r2SCAN run on hexagonal LaOs3B2 in #191 finished: total magnetic moment per atom = 0.00 μB/atom
LDA run on rock-salt ZnO in Fm-3m finished: computed electronic band gap = 1.28 eV [observed: ZnO (P63mc): band gap 3.37 eV (300 K)]
r2SCAN run on hexagonal ScNiGa in #194 finished: total magnetic moment per atom = 0.00 μB/atom
PBEsol+DMFT at 600 K, paramagnetic run on rhombohedral CoTeO3 (cobalt tellurite) in #148, double counting: following, kelvin: 600 finished: DMFT band gap in the paramagnetic phase = 2.7 eV, largest long-time local moment (z component, paramagnetic DMFT) = 2.8 μ_B, largest DMFT instantaneous local moment m_inst along the spin quantisation axis = 2.88 μ_B
LAK run on trigonal BeZn2Cu3 in #164 (remark: doubtful: it includes the strain energy of another functional's geometry) finished: excess enthalpy over a mechanical mixture of Pm-3m BeCu and Pm-3m ZnCu = 55.24 meV/atom
RPBE run on rhombohedral K3Au4 in #166, compare: mixture finished: Eg (RPBE) = 0.00 eV
r2SCAN+rVV10 run on tetragonal Ag2HgI4 (silver tetraiodomercurate) in #82 finished: mass density = 6.03 g/cc, cohesive energy per atom = 2.13 eV atom⁻¹ [observed: density 6.02 g/cm³]
r2SCAN run on rhombohedral Li3MoO3F3 in #146 finished: computed electronic band gap = 4.45 eV
r2SCAN+rVV10 run on hexagonal Pd2As finished: ΔEf = -0.37 eV atom⁻¹
PBE run on tetragonal BiOF (bismuth oxyfluoride) in #99 finished: mass density = 8.34 g/cc, decomposition energy ΔEd (compound minus competing phases) = 78 meV/atom, cohesive energy per atom = 3.99 eV atom⁻¹ [observed: BiOF (E0_1 type, P4/nmm): density 9.1 g/cm³]
an optimally tuned hybrid (PBE-based) run on trigonal InAl2P3 in #156 finished: tuned short-range Hartree–Fock exchange fraction = 23.8 %, spread of the Wannier function used for tuning = 3.29 Å²
vdW-DF-cx run on ScIn3Br6 in R-3 finished: total magnetic moment per atom = 0.00 μB/atom
r2SCAN+rVV10 run on CdGa4Bi4S in R3m finished: V/N = 30.2 A^3/atom
PBEsol run on trigonal AlNbCP in #156 finished: direction-averaged ρλ = 15.73 10⁻¹⁶ Ω m², basal-plane resistivity scaling figure of merit (ρ0λ) = 20.86 10⁻¹⁶ Ω m², ρλ along the c-axis = 10.54 10⁻¹⁶ Ω m², VRH Poisson's ratio = 0.343, longitudinal wave velocity of the polycrystalline aggregate = 6.896 km/s, speed of sound (shear waves, polycrystal) = 3.368 km/s
r2SCAN+rVV10 run on Y2SeI2 in P-3m1, wavelength: 440, thickness: 10 finished: lowest principal plasma energy = 0.24 eV, R at 440 nm = 32 %, plasmonic quality factor −ε1/ε2 at 440 nm = 0.48, CIE L* = 58, a* (CIE 1976 L*a*b*) = 10, CIE b* = -7
GW (G₀W₀@PBEsol) run on cubic cadmium selenide in #216 finished: computed electronic band gap = 1.21 eV [observed: band gap 1.7 eV (zincblende, 300 K)]
MACE-MPA-0+D3(BJ) (machine-learned potential) run on monoclinic ordered MoS0.25Se1.75 in #8, 2D sheet, 2-layer stack finished: cleavage energy = 0.53 J/m²
r2SCAN run on trigonal AlCu in #156 finished: computed electronic band gap = 0.00 eV [observed: AlCu (C2/m): band gap 0 eV (metallic, no gap)]
PBE run on ThPd2 in I4/mmm finished: V/N = 21.2 A^3/atom
PBEsol run on B2 MgAg, (001)-plane biaxial strain: +4.5% (remark: doubtful: the k-mesh, or the interpolation on it, may be too coarse) finished: lowest zone-center optical phonon frequency (negative if imaginary) = 186.4 cm^-1
r2SCAN+rVV10 run on Pd3In3Ga4 in Im-3m finished: mass density = 8.44 g/cc, decomposition energy ΔEd (compound minus competing phases) = 13 meV/atom, cohesive energy per atom = 3.76 eV atom⁻¹, electronic DOS g(EF) = 0.22 per eV per atom
r2SCAN run on LuAgMgS3 in P3m1 finished: ΔEf = -1.53 eV atom⁻¹
PBE run on cubic Nb6InSn in #210 finished: G = 11 GPa, elastic modulus (E) = 31 GPa
r2SCAN, on the structure from HSE06, of the electrons alone, at long wavelengths run on monoclinic Al2O2(O2) in #12 finished: index of refraction computed with r²SCAN = 1.703, optical birefringence from the r2SCAN functional = 0.178